First-principles data

When monoclinic Co1 F2 O2 [P2/c] is calculated with r²SCAN+U+rVV10, the in-plane electron effective mass is 10 m_e, the energy separation to the next conduction band of the same spin is 0.00 eV, the effective mass of a hole (m*h) is 43 m_e and the in-plane effective mass of holes is 29 m_e.
We ran r²SCAN+rVV10 on SrHfBr6 [C2/m] and found that its in-plane electron effective mass is 1.5 m_e, its electron DOS mass mde is 2.2 m_e, its conduction-band effective DOS at room temperature is 8.3e+19 cm^-3, its energy difference between the first and second conduction bands is 0.12 eV, its effective mass of a hole (m*h) is 4.0 m_e and its in-plane effective mass of holes is 4.2 m_e.
We ran r²SCAN+rVV10 on monoclinic Ca1 I2 N2 [C2/m] and found that its in-plane electron effective mass is 0.64 m_e, its electron DOS mass mde is 2.2 m_e, its conduction-band effective DOS at room temperature is 8e+19 cm^-3, its energy difference between the first and second conduction bands is 0.76 eV, its effective mass of a hole (m*h) is 1.3 m_e and its in-plane effective mass of holes is 0.89 m_e.
When orthorhombic Ba(OH)2·H2O [Pmc21] is calculated with r²SCAN+rVV10, the in-plane electron effective mass is 0.51 m_e, the electron DOS mass mde is 0.51 m_e, the conduction-band effective DOS at room temperature is 9.1e+18 cm^-3, the energy difference between the first and second conduction bands is 1.00 eV, the effective mass of a hole (m*h) is 3.2 m_e and the in-plane effective mass of holes is 2.2 m_e.
We ran r²SCAN+rVV10 on monoclinic Br4 O1 Rb1 U1 [C2/m] and found that its in-plane electron effective mass is 18 m_e, its electron DOS mass mde is 13 m_e, its conduction-band effective DOS at room temperature is 1.2e+21 cm^-3, its energy separation to the next conduction band of the same spin is 0.04 eV, its valence band DOS mass is 31 m_e and its Nv at room temperature is 4.3e+21 cm^-3.
We ran r²SCAN+rVV10 on monoclinic Ga1 Ir1 S3 [P21/m] and found that its in-plane electron effective mass is 0.87 m_e, its electron DOS mass mde is 1.5 m_e, its conduction-band effective DOS at room temperature is 4.7e+19 cm^-3, its energy difference between the first and second conduction bands is 0.80 eV, its effective mass of a hole (m*h) is 1.3 m_e and its in-plane effective mass of holes is 1.3 m_e.
We ran r²SCAN+rVV10 on monoclinic Po1 Se6 Sn2 [C2/m] and found that its in-plane electron effective mass is 0.36 m_e, its electron DOS mass mde is 1.0 m_e, its conduction-band effective DOS at room temperature is 2.5e+19 cm^-3, its energy difference between the first and second conduction bands is 0.24 eV, its effective mass of a hole (m*h) is 0.68 m_e and its in-plane effective mass of holes is 0.56 m_e.
When monoclinic F2 O1 Sn2 [C2/m] is calculated with r²SCAN+rVV10, the in-plane electron effective mass is 1.6 m_e, the electron DOS mass mde is 3.1 m_e, the conduction-band effective DOS at room temperature is 1.4e+20 cm^-3, the energy difference between the first and second conduction bands is 0.31 eV, the effective mass of a hole (m*h) is 1.0 m_e and the in-plane effective mass of holes is 3.8 m_e.
When In(O2)F4 [C2/m] is calculated with r²SCAN+rVV10, the in-plane electron effective mass is 12 m_e, the electron DOS mass mde is 7.2 m_e, the conduction-band effective DOS at room temperature is 4.8e+20 cm^-3, the energy separation to the next conduction band of the same spin is 0.64 eV, the effective mass of a hole (m*h) is 3.6 m_e and the in-plane effective mass of holes is 2.9 m_e.
When bismuthinite (Bi2S3) [Pnma] is calculated with r²SCAN+rVV10, the in-plane electron effective mass is 0.69 m_e, the electron DOS mass mde is 0.79 m_e, the conduction-band effective DOS at room temperature is 1.8e+19 cm^-3, the energy difference between the first and second conduction bands is 0.19 eV, the effective mass of a hole (m*h) is 1.4 m_e and the in-plane effective mass of holes is 1.2 m_e.
We ran r²SCAN+rVV10 on triclinic Li3BiO(OH)4·2H2O [P-1] and found that its in-plane electron effective mass is 3.0 m_e, its electron DOS mass mde is 3.7 m_e, its conduction-band effective DOS at room temperature is 1.8e+20 cm^-3, its energy difference between the first and second conduction bands is 0.51 eV, its effective mass of a hole (m*h) is 5.4 m_e and its in-plane effective mass of holes is 3.8 m_e.
When monoclinic Bi1 Br1 Cl2 [Cm] is calculated with r²SCAN+rVV10, the in-plane electron effective mass is 0.66 m_e, the electron DOS mass mde is 1.2 m_e, the conduction-band effective DOS at room temperature is 3.5e+19 cm^-3, the energy difference between the first and second conduction bands is 0.72 eV, the effective mass of a hole (m*h) is 1.9 m_e and the in-plane effective mass of holes is 2.1 m_e.
When AgC5O3NH4S [C2] is calculated with r²SCAN+rVV10, the in-plane electron effective mass is 3.0 m_e, the electron DOS mass mde is 8.7 m_e, the conduction-band effective DOS at room temperature is 6.5e+20 cm^-3, the energy difference between the first and second conduction bands is 0.03 eV, the effective mass of a hole (m*h) is 5.8 m_e and the in-plane effective mass of holes is 4.4 m_e.
We ran r²SCAN+rVV10 on YICl2 [C2/m] and found that its in-plane electron effective mass is 0.98 m_e, its electron DOS mass mde is 1.1 m_e, its conduction-band effective DOS at room temperature is 2.8e+19 cm^-3, its energy difference between the first and second conduction bands is 0.34 eV, its effective mass of a hole (m*h) is 7.4 m_e and its in-plane effective mass of holes is 19 m_e.
When orthorhombic Bi2 O1 S2 [Ibam] is calculated with r²SCAN+rVV10, the in-plane electron effective mass is 0.30 m_e, the electron DOS mass mde is 0.67 m_e, the conduction-band effective DOS at room temperature is 1.4e+19 cm^-3, the energy difference between the first and second conduction bands is 0.46 eV, the effective mass of a hole (m*h) is 0.56 m_e and the in-plane effective mass of holes is 0.95 m_e.
We ran r²SCAN+U+rVV10 on AgMoCl4 [C2/c] and found that its in-plane electron effective mass is 4.5 m_e, its electron DOS mass mde is 3.5 m_e, its conduction-band effective DOS at room temperature is 1.6e+20 cm^-3, its energy separation to the next conduction band of the same spin is 0.02 eV, its effective mass of a hole (m*h) is 3.9 m_e and its in-plane effective mass of holes is 4.1 m_e.
We ran r²SCAN+rVV10 on monoclinic B1 Bi1 Se4 Sr1 [C2/m] and found that its in-plane electron effective mass is 0.38 m_e, its electron DOS mass mde is 2.7 m_e, its conduction-band effective DOS at room temperature is 1.1e+20 cm^-3, its energy difference between the first and second conduction bands is 0.01 eV, its effective mass of a hole (m*h) is 0.54 m_e and its in-plane effective mass of holes is 0.40 m_e.
We ran r²SCAN+rVV10 on monoclinic Cr1 Na1 P2 Se6 [C2] and found that its in-plane electron effective mass is 1.8 m_e, its electron DOS mass mde is 1.9 m_e, its conduction-band effective DOS at room temperature is 6.4e+19 cm^-3, its energy separation to the next conduction band of the same spin is 0.44 eV, its exchange splitting between the conduction band minima of the two spin channels is 0.80 eV and its effective mass of a hole (m*h) is 1.9 m_e.
We ran r²SCAN+rVV10 on Zr(HPO4)2·H2O [P21/c] and found that its in-plane electron effective mass is 6.7 m_e, its electron DOS mass mde is 12 m_e, its conduction-band effective DOS at room temperature is 1e+21 cm^-3, its energy difference between the first and second conduction bands is 0.00 eV, its effective mass of a hole (m*h) is 8.0 m_e and its in-plane effective mass of holes is 5.4 m_e.
When monoclinic Br6 Ca1 Cd2 [C2/m] is calculated with r²SCAN+rVV10, the in-plane electron effective mass is 0.35 m_e, the electron DOS mass mde is 0.35 m_e, the conduction-band effective DOS at room temperature is 5.3e+18 cm^-3, the energy difference between the first and second conduction bands is 0.82 eV, the effective mass of a hole (m*h) is 1.7 m_e and the in-plane effective mass of holes is 2.3 m_e.
When monoclinic As1 P5 [Cm] is calculated with r²SCAN+rVV10, the in-plane electron effective mass is 0.32 m_e, the electron DOS mass mde is 0.58 m_e, the conduction-band effective DOS at room temperature is 1.1e+19 cm^-3, the energy difference between the first and second conduction bands is 0.73 eV, the effective mass of a hole (m*h) is 0.41 m_e and the in-plane effective mass of holes is 0.39 m_e.
We ran r²SCAN+rVV10 on monoclinic Cu2 Hf1 S3 [P21/m] and found that its in-plane electron effective mass is 0.57 m_e, its electron DOS mass mde is 1.7 m_e, its conduction-band effective DOS at room temperature is 5.4e+19 cm^-3, its energy difference between the first and second conduction bands is 0.13 eV, its effective mass of a hole (m*h) is 1.2 m_e and its in-plane effective mass of holes is 0.81 m_e.
We ran r²SCAN+rVV10 on monoclinic Cl8 Ga2 Pb1 U1 [P2/m] and found that its in-plane electron effective mass is 18 m_e, its electron DOS mass mde is 10 m_e, its conduction-band effective DOS at room temperature is 7.9e+20 cm^-3, its energy separation to the next conduction band of the same spin is 0.02 eV, its exchange splitting between the conduction band minima of the two spin channels is 0.80 eV and its effective mass of a hole (m*h) is 38 m_e.
We ran r²SCAN+rVV10 on Sb5O7I [P21/c] and found that its in-plane electron effective mass is 1.0 m_e, its electron DOS mass mde is 2.5 m_e, its conduction-band effective DOS at room temperature is 1e+20 cm^-3, its energy difference between the first and second conduction bands is 0.00 eV, its effective mass of a hole (m*h) is 1.6 m_e and its in-plane effective mass of holes is 8.0 m_e.